Computed values

[DFT-r2SCAN] CdAg (space group Pm-3m): unit-cell volume = 37.48 Å³, number of atoms in the cell = 2
[MACE-MPA-0 (machine-learned potential)] AlInO3 (space group R3c, no. 161): unit-cell volume (hexagonal axes) = 316.6 Å³, number of formula units Z = 6